## Ti6AlSb2 in P-62m
r2SCAN results
energy above hull: 45 meV/atom
cohesive energy: 4.55 eV/atom
states at Fermi level: 0.35 per eV per atom
unenhanced Sommerfeld coefficient: 7.38 mJ/(mol K²)
density: 5.61 g/cm³
formation energy with spin-orbit coupling: -0.464 eV/atom

## Sc6RhZn3 in P21/m
r2SCAN results
energy above hull: 44 meV/atom
cohesive energy: 3.83 eV/atom
states at Fermi level: 0.62 per eV per atom
unenhanced Sommerfeld coefficient: 14.6 mJ/(mol K²)
density: 4.91 g/cm³

## Nb6W in R-3
r2SCAN results
energy above hull: 11 meV/atom
cohesive energy: 6.66 eV/atom
states at Fermi level: 1.19 per eV per atom
unenhanced Sommerfeld coefficient: 19.60 mJ/(mol K²)
density: 9.97 g/cm³
formation energy with spin-orbit coupling: -0.002 eV/atom

## HfFeRh4Zn2 in P4/mmm
r2SCAN results
energy above hull: 0.0 meV/atom
cohesive energy: 5.12 eV/atom
states at Fermi level: 0.17 per eV per atom
unenhanced Sommerfeld coefficient: 3.12 mJ/(mol K²)
density: 11.38 g/cm³
formation energy with spin-orbit coupling: -0.656 eV/atom

## HfZr4Co5 in P4/mmm
r2SCAN results
energy above hull: 1 meV/atom
cohesive energy: 5.61 eV/atom
states at Fermi level: 0.50 per eV per atom
unenhanced Sommerfeld coefficient: 11.9 mJ/(mol K²)
density: 8.49 g/cm³
formation energy with spin-orbit coupling: -0.339 eV/atom

## VNiCuZn in P4mm
r2SCAN results
energy above hull: 53 meV/atom
cohesive energy: 3.79 eV/atom
states at Fermi level: 0.63 per eV per atom
unenhanced Sommerfeld coefficient: 5.96 mJ/(mol K²)
density: 8.18 g/cm³

## La3ZnGe in P-1
r2SCAN results
energy above hull: 88 meV/atom
cohesive energy: 3.94 eV/atom
states at Fermi level: 0.77 per eV per atom
unenhanced Sommerfeld coefficient: 9.10 mJ/(mol K²)
density: 6.16 g/cm³

## Y2C in P63/mmc
r2SCAN results
energy above hull: 34 meV/atom
cohesive energy: 5.67 eV/atom
states at Fermi level: 0.41 per eV per atom
unenhanced Sommerfeld coefficient: 2.88 mJ/(mol K²)
density: 4.50 g/cm³

## Pd4Ag5 in I4/mmm
r2SCAN results
energy above hull: 5 meV/atom
cohesive energy: 3.49 eV/atom
states at Fermi level: 0.29 per eV per atom
unenhanced Sommerfeld coefficient: 6.21 mJ/(mol K²)
density: 11.04 g/cm³

## Gd8Sn3O8 in C2/m
r2SCAN results
energy above hull: 0.0 meV/atom
cohesive energy: 6.25 eV/atom
states at Fermi level: 0.06 per eV per atom
unenhanced Sommerfeld coefficient: 2.5 mJ/(mol K²)
density: 7.72 g/cm³
formation energy with spin-orbit coupling: -2.847 eV/atom

## YRhIrGe2 in I-4m2
r2SCAN results
energy above hull: 3 meV/atom
cohesive energy: 5.79 eV/atom
states at Fermi level: 0.39 per eV per atom
unenhanced Sommerfeld coefficient: 4.60 mJ/(mol K²)
density: 10.07 g/cm³
formation energy with spin-orbit coupling: -0.891 eV/atom

## Ni15GaAl4 in P4/mmm
r2SCAN results
energy above hull: 0.0 meV/atom
cohesive energy: 4.75 eV/atom
states at Fermi level: 0.51 per eV per atom
unenhanced Sommerfeld coefficient: 24.0 mJ/(mol K²)
density: 8.00 g/cm³

## EuAuSb in P63/mmc
r²SCAN+rVV10 results
energy above hull: 0.0 meV/atom
cohesive energy: 3.99 eV/atom
states at Fermi level: 0.14 per eV per atom
unenhanced Sommerfeld coefficient: 0.99 mJ/(mol K²)
density: 9.93 g/cm³
formation energy with spin-orbit coupling: -0.994 eV/atom

## Mg8PdBi2 in C2/m
r2SCAN results
energy above hull: 100 meV/atom
cohesive energy: 2.24 eV/atom
states at Fermi level: 0.26 per eV per atom
unenhanced Sommerfeld coefficient: 6.8 mJ/(mol K²)
density: 4.44 g/cm³
formation energy with spin-orbit coupling: -0.194 eV/atom

## La3Zn3Si in Imm2
r2SCAN results
energy above hull: 59 meV/atom
cohesive energy: 3.44 eV/atom
states at Fermi level: 0.73 per eV per atom
unenhanced Sommerfeld coefficient: 12.04 mJ/(mol K²)
density: 5.91 g/cm³

## Ni3Co2Te8 in C2/m
r2SCAN results
energy above hull: 98 meV/atom
cohesive energy: 3.31 eV/atom
states at Fermi level: 0.53 per eV per atom
unenhanced Sommerfeld coefficient: 16.4 mJ/(mol K²)
density: 7.24 g/cm³
formation energy with spin-orbit coupling: -0.109 eV/atom

## La3Rh2Cu4 in C2/m
r2SCAN results
energy above hull: 52 meV/atom
cohesive energy: 4.64 eV/atom
states at Fermi level: 0.46 per eV per atom
unenhanced Sommerfeld coefficient: 9.63 mJ/(mol K²)
density: 7.78 g/cm³

## Rb2YZn3F12 in R-3m
r2SCAN results
energy above hull: 46 meV/atom
cohesive energy: 4.11 eV/atom
states at Fermi level: 0.19 per eV per atom
unenhanced Sommerfeld coefficient: 8.3 mJ/(mol K²)
density: 3.92 g/cm³

## Ag6CuF12 in R-3
r2SCAN results
energy above hull: 9 meV/atom
cohesive energy: 3.05 eV/atom
states at Fermi level: 0.35 per eV per atom
unenhanced Sommerfeld coefficient: 15.8 mJ/(mol K²)
density: 5.79 g/cm³

## Ba6Pt2AsI3 in C2/m
r²SCAN+rVV10 results
energy above hull: 36 meV/atom
cohesive energy: 4.17 eV/atom
states at Fermi level: 0.67 per eV per atom
unenhanced Sommerfeld coefficient: 19.0 mJ/(mol K²)
density: 5.90 g/cm³
formation energy with spin-orbit coupling: -1.394 eV/atom

## Ag3F4 in P63/m
r2SCAN results
energy above hull: 27 meV/atom
cohesive energy: 2.95 eV/atom
states at Fermi level: 0.31 per eV per atom
unenhanced Sommerfeld coefficient: 5.18 mJ/(mol K²)
density: 6.19 g/cm³

## YCo4B in P6/mmm
r2SCAN results
energy above hull: 57 meV/atom
cohesive energy: 5.08 eV/atom
states at Fermi level: 0.57 per eV per atom
unenhanced Sommerfeld coefficient: 8.10 mJ/(mol K²)
density: 7.54 g/cm³

## LaAg3Ti4O12 in Im-3
r2SCAN results
energy above hull: 22 meV/atom
cohesive energy: 5.79 eV/atom
states at Fermi level: 0.26 per eV per atom
unenhanced Sommerfeld coefficient: 12.2 mJ/(mol K²)
density: 6.28 g/cm³

## Fe3Ir4 in I4/mmm
r2SCAN results
energy above hull: 140 meV/atom
cohesive energy: 6.11 eV/atom
states at Fermi level: 0.84 per eV per atom
unenhanced Sommerfeld coefficient: 13.86 mJ/(mol K²)
density: 16.6 g/cm³
formation energy with spin-orbit coupling: -0.042 eV/atom

## MgGaAl in F-43m
r2SCAN results
energy above hull: 15 meV/atom
cohesive energy: 2.82 eV/atom
states at Fermi level: 0.18 per eV per atom
unenhanced Sommerfeld coefficient: 1.29 mJ/(mol K²)
density: 3.39 g/cm³

## Hf4Ir7Ga6 in Im-3m
r2SCAN results
energy above hull: 48 meV/atom
cohesive energy: 6.21 eV/atom
states at Fermi level: 0.74 per eV per atom
unenhanced Sommerfeld coefficient: 29.6 mJ/(mol K²)
density: 15.22 g/cm³
formation energy with spin-orbit coupling: -0.779 eV/atom

## Hf2InP in R3m
r2SCAN results
energy above hull: 60 meV/atom
cohesive energy: 5.45 eV/atom
states at Fermi level: 0.41 per eV per atom
unenhanced Sommerfeld coefficient: 3.88 mJ/(mol K²)
density: 10.12 g/cm³
formation energy with spin-orbit coupling: -0.827 eV/atom

## Sr3Ir2Ga2 in Pbcm
r2SCAN results
energy above hull: 26 meV/atom
cohesive energy: 4.14 eV/atom
states at Fermi level: 0.37 per eV per atom
unenhanced Sommerfeld coefficient: 6.09 mJ/(mol K²)
density: 7.53 g/cm³
formation energy with spin-orbit coupling: -0.507 eV/atom

## Tb2RuGe2 in C2/m
r2SCAN results
energy above hull: 10 meV/atom
states at Fermi level: 0.55 per eV per atom
unenhanced Sommerfeld coefficient: 6.50 mJ/(mol K²)
density: 9.04 g/cm³

## Ni4Ga3Al in R3
r2SCAN results
energy above hull: 13 meV/atom
cohesive energy: 4.30 eV/atom
states at Fermi level: 0.32 per eV per atom
unenhanced Sommerfeld coefficient: 6.08 mJ/(mol K²)
density: 8.04 g/cm³

## CaPd3In2 in P63/mmc
r2SCAN results
energy above hull: 0.0 meV/atom
cohesive energy: 3.90 eV/atom
states at Fermi level: 0.39 per eV per atom
unenhanced Sommerfeld coefficient: 5.52 mJ/(mol K²)
density: 8.41 g/cm³

## K3Pt2S4 in Cmcm
r²SCAN+rVV10 results
energy above hull: 48 meV/atom
cohesive energy: 4.00 eV/atom
states at Fermi level: 0.41 per eV per atom
unenhanced Sommerfeld coefficient: 8.64 mJ/(mol K²)
density: 4.47 g/cm³
formation energy with spin-orbit coupling: -0.956 eV/atom